Computed values

When V6CN2 (#162) (cell parameters taken from Ta6CN2) is calculated with PBEsol+DMFT, the linear specific heat coefficient γ is 22.905 mJ/(mol K²).
We ran r2SCAN meta-GGA on Mg2NbIr5B2 (#127) and found that its energy above the convex hull is 62 meV/atom, its cohesive energy of the solid is 6.33 eV atom⁻¹, its electronic density of states at the Fermi level N(E_F) is 0.28 per eV per atom, its γ_bare is 6.7 mJ/(mol K²), its crystallographic density D_x is 13.73 g/cm3 and its spin-orbit-corrected formation energy per atom is -0.526 eV atom⁻¹.
We ran PBEsol+DMFT on Cr2CoIrC (#12) and found that its linear specific heat coefficient γ is 15.125 mJ/(mol K²).
When HfWCr4 (F-43m) is calculated with r2SCAN meta-GGA, the energy above the convex hull is 213 meV/atom, the cohesive energy of the solid is 4.54 eV atom⁻¹, the electronic density of states at the Fermi level N(E_F) is 0.80 per eV per atom, the γ_bare is 11.34 mJ/(mol K²), the crystallographic density D_x is 11.51 g/cm3 and the spin-orbit-corrected formation energy per atom is 0.172 eV atom⁻¹.
We ran r2SCAN meta-GGA on MgZrNi (#63) and found that its energy above the convex hull is 9 meV/atom, its cohesive energy of the solid is 4.32 eV atom⁻¹, its electronic density of states at the Fermi level N(E_F) is 0.48 per eV per atom, its γ_bare is 3.39 mJ/(mol K²) and its crystallographic density D_x is 5.21 g/cm3.
We ran r2SCAN meta-GGA on Ag2ZnSnS4 (I-4) and found that its phonon entropy S_ph(50 K) is 55.2 J/(mol K), its phonon entropy S_ph(100 K) is 120.8 J/(mol K), its phonon entropy S_ph(200 K) is 222.4 J/(mol K), its phonon entropy S_ph(298 K) is 292.8 J/(mol K), its phonon entropy S_ph(600 K) is 426.4 J/(mol K) and its phonon entropy S_ph(1000 K) is 527.2 J/(mol K).
We ran r2SCAN meta-GGA on LaRuRhAs2 (#119) and found that its energy above the convex hull is 32 meV/atom, its cohesive energy of the solid is 5.22 eV atom⁻¹, its electronic density of states at the Fermi level N(E_F) is 0.42 per eV per atom, its γ_bare is 4.95 mJ/(mol K²) and its crystallographic density D_x is 8.47 g/cm3.
We ran r2SCAN+rVV10 on La2Al2Se (#166) and found that its energy above the convex hull is 0.0 meV/atom, its cohesive energy of the solid is 4.97 eV atom⁻¹, its electronic density of states at the Fermi level N(E_F) is 0.45 per eV per atom, its γ_bare is 5.30 mJ/(mol K²) and its crystallographic density D_x is 5.11 g/cm3.
We ran r2SCAN meta-GGA on KLiSe (P4/nmm) and found that its phonon entropy S_ph(50 K) is 11.7 J/(mol K), its phonon entropy S_ph(100 K) is 36.3 J/(mol K), its phonon entropy S_ph(200 K) is 75.0 J/(mol K), its phonon entropy S_ph(298 K) is 101.7 J/(mol K), its phonon entropy S_ph(600 K) is 152.1 J/(mol K) and its phonon entropy S_ph(1000 K) is 189.9 J/(mol K).
We ran r2SCAN meta-GGA on Hf2Pd3Cu4 (C2/m) and found that its energy above the convex hull is 88 meV/atom, its cohesive energy of the solid is 4.93 eV atom⁻¹, its electronic density of states at the Fermi level N(E_F) is 0.29 per eV per atom, its γ_bare is 6.21 mJ/(mol K²), its crystallographic density D_x is 11.73 g/cm3 and its spin-orbit-corrected formation energy per atom is -0.418 eV atom⁻¹.
When SrVO(PO4) (#15) is calculated with r2SCAN+U, the phonon entropy S_ph(50 K) is 8.8 J/(mol K), the phonon entropy S_ph(100 K) is 34.4 J/(mol K), the phonon entropy S_ph(200 K) is 91.2 J/(mol K), the phonon entropy S_ph(298 K) is 140.8 J/(mol K), the phonon entropy S_ph(600 K) is 253.6 J/(mol K) and the phonon entropy S_ph(1000 K) is 348.0 J/(mol K).
When Sr4Mg3Zn2 (#12) is calculated with r2SCAN meta-GGA, the energy above the convex hull is 50 meV/atom, the cohesive energy of the solid is 1.79 eV atom⁻¹, the electronic density of states at the Fermi level N(E_F) is 0.71 per eV per atom, the γ_bare is 15.12 mJ/(mol K²) and the crystallographic density D_x is 3.06 g/cm3.